Computed values

According to r2SCAN+rVV10 with HSE06 band edges, La4O4Se3(110) (Amm2) on a CaTe(100) (Fm-3m) substrate has a band offset VBM(La4O4Se3) − VBM(CaTe) of -0.789 eV and a band offset CBM(La4O4Se3) − CBM(CaTe) of -0.584 eV.

According to r2SCAN+rVV10 with HSE06 band edges, MnO2(100) (P42/mnm) on a CaS(100) (Fm-3m) substrate has a band offset VBM(MnO2) − VBM(CaS) of -1.12 eV and a band offset CBM(MnO2) − CBM(CaS) of -2.74 eV.